DFT results

Crystal  Space group  Method  Result
orthorhombic divanadium carbide  -  PBE0  cell volume (12 atoms) 126.2 Å³
HfZrTiTe3S3  P1  SCAN+rVV10  cell volume 236.7 Å³; number of atoms in the cell 9
Al2IBr  C2/m  PET-OMat-S+D3(BJ) (machine-learned potential)  cell volume 569.4 Å³; number of atoms in the cell 16; volume per atom 35.59 Å³
TiW2Si2C5  R3m  MS2  cell volume (hexagonal axes) 353.6 Å³; number of formula units Z 3